Simulation summary

DFT (r2SCAN) run on Sc2AsS (R-3m) finished: net magnetization = 0.00 μB per atom
DFT (r2SCAN) run on Mn4ZnC2As (P-6m2) finished: principal component of the electric field gradient at the arsenic site = -10.4 ×10²¹ V/m², ηQ(As) = 0.00, magnitude of the As quadrupole coupling constant = 77.9 MHz, highest ν_NQR(As) = 38.9 MHz
HSE06 with spin–orbit coupling run on junction between In0.8125Al0.1875As and ZnS0.25Te0.75, strained to InP (110) (remark: this method failed a lab check: barrier for electrons) finished: barrier height for electrons going from In0.8125Al0.1875As to ZnS0.25Te0.75 = 0.769 eV
r²SCAN+rVV10 run on CsPdHCl6 (P-1) finished: V/N = 24.7 Å^3/atom
DFT (r2SCAN) run on cubic CaF2, La_Ca-O_F pair finished: metastable (0/-) defect level above the top of the valence band = 8.12 eV
DFT (r2SCAN) run on MgIrGa (P-6m2) finished: λ_dip (reflectance) = 600 nm, reflectance R(λ_dip) = 49 %
DFT (r2SCAN) run on W2GePt3 (Cm) finished: near-Fermi-level density of states (DOS, window half-width ≈ 0.2 eV) = 0.543 states/eV per atom
DFT (r2SCAN) run on La2Ir3ZnGa4 (P-4m2) finished: density of states at the Fermi energy including spin-orbit interaction = 0.67 per eV per atom
DFT (r2SCAN) run on PdGeSbO6 (C2/c) finished: effective mass of electrons at an angle of 20° to [101] = 0.52 mₑ, effective mass of electrons at an angle of 11° to [10−1] = 1.9 mₑ, electron mass parallel to the b-axis = 2.8 mₑ
DFT (r2SCAN) run on SbO2 (Pna21) finished: net magnetization = 0.00 μB per atom
r²SCAN+rVV10 run on C26H28Cl2N4O2RuS2 (C2) finished: effective mass of electrons at an angle of 3° to [10−1] = 3.4 mₑ, electron mass parallel to the b-axis = 8.7 mₑ, electron effective mass along a direction 23° from the reciprocal axis c* = 9.5 mₑ
DFT (r2SCAN) run on La4Sn2O (I4/mmm) finished: La 5d orbital occupancy per atom = 1.9, barycentre of the filled part of the La 5d band referenced to the Fermi energy = -1.95 eV, La 4f orbital occupancy per atom = 0.2, barycentre of the filled part of the La 4f band referenced to the Fermi energy = -2.02 eV, Sn 5s orbital occupancy per atom = 1.4, barycentre of the filled part of the Sn 5s band referenced to the Fermi energy = -6.93 eV
hybrid DFT (HSE06) run on CuCrTe2 (R-3m), at 4 GPa finished: net magnetization = 0.75 μB per atom
r²SCAN+rVV10 run on BaSrCuZn (R3m) finished: calculated electronic band gap of a single layer = 0.00 eV
DFT (r2SCAN) run on CrRh3Ir12 (P4/mmm) finished: Cr-site μ_spin magnitude (incl. SOC) = 2.25 μB
DFT (r2SCAN) run on Ba2Ag5BiS6 (C2/m) finished: B0 = 56 GPa
DFT-LDA run on Cs2TlCl5 (I4mm), [110] axis strained by +1.5%, remaining dimensions unchanged finished: hole effective mass mh* harmonically averaged over directions = 1.614 mₑ, total energy per atom referenced to zero strain = 0.639 meV atom⁻¹, uniaxial stress (tension positive) = 0.417 GPa
r²SCAN, Reuss's bound at 300 K run on MnAl2Ge (Cmcm) finished: Reuss bulk modulus KR at 300 K (r2SCAN) = 84.6 GPa
r²SCAN+rVV10 run on Ce2AsI2 (P-3m1) finished: V/N = 35.3 Å^3/atom
r²SCAN+rVV10 run on NaPbCl3 (Cmcm) finished: principal component of the electric field gradient at the sodium site = -0.49 ×10²¹ V/m², ηQ(Na) = 0.96, magnitude of the Na quadrupole coupling constant = 1.23 MHz, highest ν_NQR(Na) = 0.703 MHz, principal component of the electric field gradient at the lead site = 2.62 ×10²¹ V/m², ηQ(Pb) = 0.62
DFT (r2SCAN) run on ScHfIn (I4mm) finished: mean Sc Bader volume = 13.2 Å3, mean Hf Bader volume = 25.4 Å3, mean In Bader volume = 28.7 Å3
r²SCAN+rVV10 run on LiTl2BiBr6 (P2_1/c) finished: Br 4p orbital occupancy per atom = 5.4, Br 4p-band center vs. VBM (occupied states) = -1.62 eV
hybrid DFT (HSE06) run on beta-Si3N4 (P63/m), Hf on Si's site next to P on Si's site finished: (+/-) defect level above the top of the valence band = 3.69 eV, (+/-) defect level below the bottom of the conduction band = 2.09 eV, (-/3-) defect level above the top of the valence band = 4.67 eV, (-/3-) defect level below the bottom of the conduction band = 1.10 eV
r²SCAN+rVV10 run on Sb3Te (Cmcm) finished: V/N = 30.6 Å^3/atom
PBEsol+DMFT at 600 K with a fixed double counting, paramagnetic run on ScNi5P2 (Immm) finished: band gap of the paramagnetic state from DMFT = 0.0 eV, DMFT mass renormalization = 1.34, DMFT Sommerfeld coefficient Cel/T per formula unit = 20.8 mJ/(mol K²), maximum instantaneous local moment along a single axis (DMFT) = 1.00 μB, largest long-lived local moment along one axis in paramagnetic DMFT = 0.11 μB
DFT (r2SCAN) run on Nb4CrSi3 (I4/mcm) finished: mean Nb Bader volume = 14.7 Å3, mean Cr Bader volume = 12.1 Å3, mean Si Bader volume = 17.2 Å3
DFT (r2SCAN) run on Y6Zn5In (Immm) finished: PDOS(EF) of yttrium 4d orbitals per eV per atom of Y = 1.34, PDOS(EF) of zinc 3d orbitals per eV per atom of Zn = 0.023, PDOS(EF) of indium 5s orbitals per eV per atom of In = 0.028, PDOS(EF) of indium 5p orbitals per eV per atom of In = 0.32
HSE06 with spin–orbit coupling run on Rb2PdC2 (P-3m1), holes finished: Seebeck coefficient S at T = 900 K and doping concentration 1e+18 cm⁻³ = 800 μV/K, Seebeck coefficient S at T = 900 K and doping concentration 1e+19 cm⁻³ = 601 μV/K, Seebeck coefficient S at T = 900 K and doping concentration 1e+20 cm⁻³ = 403 μV/K, Seebeck coefficient S at T = 900 K and doping concentration 1e+21 cm⁻³ = 204 μV/K
DFT (r2SCAN) run on half-Heusler VCoSn (F-43m) finished: hull distance = 11 meV atom⁻¹, cohesion energy = 4.31 eV/atom, mass density = 7.94 g/cm^3, ΔEf with SOC = -0.093 eV/atom
DFT (r2SCAN) run on ZrFe4P12 (Im-3) (remark: metallic, and in good metals electrons carry most of the heat) finished: Pugh's ductility index (B/G) = 1.27, longitudinal speed of sound = 8.41 km/s, transverse acoustic velocity = 5.21 km/s, average speed of sound = 5.75 km/s, Debye temp. = 718 K, amorphous limit of the lattice thermal conductivity = 1.8 W/m-K
DFT (r2SCAN) run on Y3Zr2In3 (P6_3/mcm) finished: net magnetization = 0.00 μB per atom
DFT (r2SCAN) run on Ti3Rh (Cmcm) finished: calculated band gap = 0.00 eV